Simulation summary

We ran PET-OMAD-S (machine-learned potential) on Cs2TeO3 (space group P321) and found that its unit cell volume (12 atoms) is 315.5 Å³ and its volume per atom is 26.29 Å³.
We ran r²SCANh on Lu15AgBi16O48 (space group P1) and found that its conventional cell volume (80 atoms) is 1236 Å³ and its volume per atom is 15.45 Å³.
When bcc Na is calculated with r2SCAN, the unit cell volume is 75.34 Å³ and the number of atoms in the cell is 2.
We ran rVV10 on Ga2TeSe (space group P-6m2) and found that its volume of the conventional unit cell is 228.2 Å³ and its number of formula units Z is 2.